Calculated properties

r2SCAN+U predicts that NiGe(BO3)2 [R-3] (at 300 K) has a frequency ω at which the normalized cumulative κL of 100 nm grains reaches 50% of 142 cm-1 and a frequency ω at which the normalized cumulative κL of 100 nm grains reaches 90% of 307 cm-1.